Computed values

crystal; symmetry; functional; remark; result
Ce₂NpZrN₄; P2/m; DFT (r2SCAN); -; conventional cell volume (8 atoms) 117.4 Å³
TiNbN₃; R-3; DFT (r2SCAN); -; "conventional cell volume (hexagonal axes) 331.5 Å³; number of atoms in the cell 30"
SrAuSe₂; C2/m; DFT (r2SCAN); -; "conventional cell volume 448.1 Å³; number of formula units Z 4"
MgAg₂Te₂; P-3m1; r2SCANh; -; "conventional cell volume (Z = 1) 125.6 Å³; volume per atom 25.12 Å³"
Pt2Ni4Al3Ge3; I4/mmm; DFT (r2SCAN); -; conventional cell volume (24 atoms) 311.5 Å³
SrCu₂SiS₃Se; P1; DFT-PBEsol; -; "conventional cell volume 163.7 Å³; number of formula units Z 1"
Ca7Si2Sb2; R-3m; DFT (r2SCAN); -; conventional cell volume (hexagonal axes, Z = 3) 1063 Å³
Sn₂Si₃; Imm2; hybrid DFT (HSE06); -; "conventional cell volume 509.5 Å³; number of formula units Z 4"
InGaO₃; R-3; DFT-PBE; -; "conventional cell volume (hexagonal axes, Z = 6) 346.2 Å³; volume per atom 11.54 Å³"
Ru3Rh3Pt4Ge2; P3m1; r2SCAN+rVV10; -; "conventional cell volume 342.0 Å³; number of formula units Z 2"
Pt₁₀FeNi; P2/m; PET-OMat-S (machine-learned potential); not the ground state; conventional cell volume (12 atoms) 183.0 Å³
YAu₂Si₂; P4/nmm; DFT (r2SCAN); -; "conventional cell volume 185.7 Å³; number of formula units Z 2; volume per atom 18.57 Å³"
2H-zinc(II) sulfide; -; DFT (LDA); -; "conventional cell volume 74.32 Å³; number of formula units Z 2"
LaTeBr; P4/nmm; DFT-PBEsol; -; "conventional cell volume (Z = 2) 176.7 Å³; volume per atom 29.45 Å³"
CuTlS₂; P-4m2; vdW-DF2; -; conventional cell volume (Z = 1) 104.0 Å³
GeSi₅C₆; P3m1; DFT-PBEsol; -; "conventional cell volume 127.1 Å³; number of atoms in the cell 12"
AgBiAs₂S₆; P312; hybrid DFT (HSE06); -; conventional cell volume (Z = 1) 283.1 Å³
Tl₃La₂TbS₆; C2/m; r2SCAN+rVV10; -; "conventional cell volume 668.4 Å³; number of formula units Z 2; volume per atom 27.85 Å³"
Ba₂LaTaO₆; R-3; B3LYP; -; conventional cell volume (hexagonal axes, 30 atoms) 498.0 Å³
rhombohedral La₂Ni₇; -; DFT (r2SCAN); -; "conventional cell volume (hexagonal axes, Z = 6) 791.6 Å³; volume per atom 14.66 Å³"
Zr₂MoTiSi₄; Pm; MACE-MPA-0 (machine-learned potential); -; conventional cell volume (Z = 1) 128.5 Å³
lanthanum oxyselenide; P-3m1; DFT (r2SCAN); -; conventional cell volume (5 atoms) 104.0 Å³
SiGe; Pnnm; PET-OMat-S (machine-learned potential); -; "conventional cell volume 175.6 Å³; number of formula units Z 4"
CsH₂N; Cm; hybrid DFT (HSE06); -; "conventional cell volume (8 atoms) 157.2 Å³; volume per atom 19.65 Å³"